Calculated properties

MgZnTe2 in I-42d, self-localized hole by r2SCAN+rVV10 (remark: no self-trapped carrier was found) -> self-trapping energy 0.00 eV